First-principles data

DFT-HSE06 gives trigonal CaYZn$_{2}$Ge$_{2}$ [P$\bar{3}$m1, #164] a frequency of the lowest Γ-point optical mode (negative values denote imaginary frequencies) of 81.38 cm⁻¹.
DFT-r2SCAN predicts that orthorhombic Ba$_{2}$Tl$_{2}$O$_{5}$ [Ima2, #46] (-1.2% (001) biaxial strain) has a frequency of the lowest Γ-point optical mode (negative values denote imaginary frequencies) of -245.5 cm⁻¹.
PET-MAD-S 1.6 (machine-learned potential) gives cubic Rh$_{7}$Ga [Fm$\bar{3}$m, #225] (+2.4% [001] uniaxial strain, lateral dimensions fixed) a frequency of the lowest Γ-point optical mode (negative values denote imaginary frequencies) of 75.67 cm⁻¹.
SevenNet-l3i5 (machine-learned potential) predicts that trigonal In$_{2}$GaAl$_{3}$N$_{6}$ [P31m, #157] has a frequency of the lowest Γ-point optical mode (negative values denote imaginary frequencies) of 128.1 cm⁻¹.
PET-MAD-S 1.6 (machine-learned potential) gives tetragonal Mg$_{3}$Cu$_{2}$In [P4/mmm, #123] (-0.75% (001) biaxial strain) a frequency of the lowest Γ-point optical mode (negative values denote imaginary frequencies) of 66.47 cm⁻¹.
PET-MAD-S 1.6 (machine-learned potential) predicts that KAgSiF6 [P312] has a frequency of the lowest Γ-point optical mode (negative values denote imaginary frequencies) of 30.21 cm⁻¹.
DFT-r2SCAN gives FrRbK2OI2 [I4mm] a frequency of the lowest Γ-point optical mode (negative values denote imaginary frequencies) of 30.83 cm⁻¹, a mean electronic dielectric constant ε$_{∞}$ of 2.895 and a polarization-averaged long-wavelength refractive index of 1.701.
PET-MAD-S 1.6 (machine-learned potential) predicts that orthorhombic Ca$_{2}$CdZnSe$_{4}$ [Amm2, #38] has a frequency of the lowest Γ-point optical mode (negative values denote imaginary frequencies) of 37.13 cm⁻¹.
PET-OMat-S (machine-learned potential) gives tetragonal Zr$_{2}$RuHg [P4/mmm, #123] a frequency of the lowest Γ-point optical mode (negative values denote imaginary frequencies) of 72.65 cm⁻¹.
DFT-r2SCAN predicts that Ga3Al2N3P2 [R3m] (on the lattice of Ga3Al2N3As2) has a frequency of the lowest Γ-point optical mode (negative values denote imaginary frequencies) of 70.27 cm⁻¹.
DFT-PBEsol gives monoclinic HgZn$_{3}$S$_{2}$Se$_{2}$ [Pm, #6] (+2% [100] uniaxial strain) a frequency of the lowest Γ-point optical mode (negative values denote imaginary frequencies) of 32.70 cm⁻¹.
DFT-r2SCAN gives tetragonal VGaCo$_{2}$ [P4/mmm, #123] a frequency of the lowest Γ-point optical mode (negative values denote imaginary frequencies) of 154.4 cm⁻¹.
DFT (LDA) gives cubic Al$_{2}$RuCu [Fm$\bar{3}$m, #225] a frequency of the lowest Γ-point optical mode (negative values denote imaginary frequencies) of 158.0 cm⁻¹.
DFT-HSE06 predicts that tetragonal IrPt$_{4}$ [I4/m, #87] (+1% [110] uniaxial strain) has a frequency of the lowest Γ-point optical mode (negative values denote imaginary frequencies) of 81.00 cm⁻¹.
DFT-PBEsol predicts that rhombohedral SrPdH$_{6}$ [R$\bar{3}$m, #166] has a frequency of the lowest Γ-point optical mode (negative values denote imaginary frequencies) of 92.41 cm⁻¹, a mean electronic dielectric constant ε$_{∞}$ of 5.939, a polarization-averaged long-wavelength refractive index of 2.437 and an extraordinary minus ordinary refractive index of 0.082.
DFT (LDA) predicts that rhombohedral Sc$_{2}$SbTe [R3m, #160] has a frequency of the lowest Γ-point optical mode (negative values denote imaginary frequencies) of 112.2 cm⁻¹.